First-principles data

We ran HSE06+SOC on holes in MgSc2HfN4 [P2/m] and found that its Seebeck coefficient at 900 K (doping 1e+18 per cm³) is 118 μV/K, its Seebeck coefficient at 900 K (doping 1e+19 per cm³) is 459 μV/K, its Seebeck coefficient at 900 K (doping 1e+20 per cm³) is 285 μV/K and its Seebeck coefficient at 900 K (doping 1e+21 per cm³) is 125 μV/K.
When electron transport in monoclinic CdCu2S3SeSn [Cm] is calculated with r2SCAN+SOC (remark: The undoped crystal's own electrons and holes change the coefficient by 10 μV/K or more up to 10¹⁸ per cm³ at 600 K and up to 10¹⁹ at 900 K, and the second set's often at heavier doping and lower temperature too. Those values hang on the gap, and on giving electrons and holes the same relaxation time. r2SCAN usually makes a gap too narrow. HSE06 gives these bands a gap of 0.97 eV), the Seebeck coefficient at 900 K (doping 1e+18 per cm³) is -93 μV/K, the Seebeck coefficient at 900 K (doping 1e+19 per cm³) is -122 μV/K and the Seebeck coefficient at 900 K (doping 1e+20 per cm³) is -92 μV/K.